Computed values

PaRb3Se6Sr2 (space group C2/m, No. 12)
functional: r²SCAN+rVV10
mean Bader atomic volume of rubidium: 29.2 Å3
mean Bader atomic volume of strontium: 19.7 Å3
mean Bader atomic volume of protactinium: 20.2 Å3
mean Bader atomic volume of selenium: 41.3 Å3

In2Mg5 (space group Ibam, No. 72)
functional: DFT-r2SCAN
Δa/a (%) per 1% ΔV/V: 0.31
axial strain εb (%) at a volume strain of 1%: 0.36
% change in c per 1% change in cell volume: 0.33

6H-Ba3O9SrTa2
functional: DFT-r2SCAN
vibrational free energy at 50 K: 53 meV/atom
vibrational free energy at 100 K: 49 meV/atom
vibrational free energy at 200 K: 34 meV/atom
vibrational free energy at 298 K: 9 meV/atom
vibrational free energy at 600 K: -103 meV/atom
vibrational free energy at 1000 K: -309 meV/atom

AlAu3Ba2Sn4 (space group P-4m2, No. 115)
functional: DFT-r2SCAN
electronic density of states at the Fermi level N(EF): 0.37 per eV per atom

Fe3Th7 (space group P63mc, No. 186)
functional: DFT-r2SCAN
G-modulus: 18.6 GPa
Young's modulus (Y): 50.4 GPa
Poisson's ratio: 0.36
mass density: 11.8 g/cc
hydrostatic bulk modulus: 59.9 GPa
universal anisotropy index (5G_V/GR + KV/KR − 6): 0.26

CaLaAgFeO6 (space group Pc)
functional: r²SCAN+U
nearest-neighbour bond length d(Fe–O): 1.79 Å
nearest-neighbour bond length d(Ag–O): 2.00 Å
nearest-neighbour bond length d(Ca–O): 2.31 Å
nearest-neighbour bond length d(La–O): 2.44 Å

Hf3Ga2Al2 (space group Immm)
functional: DFT-r2SCAN
DOS(EF) (with SOC): 0.29 per eV per atom

BaBi2O4 (space group R-3m)
functional: r²SCAN+rVV10
remark: elastically unstable
mass density: 7.26 g/cc

Ti4InC2 (space group Cmcm), (130) surface
functional: DFT-r2SCAN
surface energy σ: 1.75 J m-2

La2Ir3PdGe4 (space group P-4m2)
functional: DFT-r2SCAN
remark: metallic, and in good metals electrons carry most of the heat
bulk/shear modulus ratio: 4.26
longitudinal sound velocity: 4.22 km s⁻¹
transverse acoustic velocity: 1.78 km s⁻¹
Debye-averaged speed of sound: 2.02 km s⁻¹
Debye temperature TD: 225 K
amorphous limit of the lattice thermal conductivity: 0.61 W/(m K)

CrV4W4 (space group I4/mmm, No. 139)
functional: DFT-r2SCAN
formation enthalpy: -0.02 eV per atom

scheelite-type BaO4W (space group I41/a, No. 88)
functional: DFT-r2SCAN
C44: 28.37 GPa
polycrystalline Poisson's ratio ν (Hill average): 0.318
longitudinal wave speed cL in a polycrystal: 3.942 km s⁻¹
transverse wave speed cT in a polycrystalline solid: 2.035 km s⁻¹
elastic Debye temperature θD: 264.6 K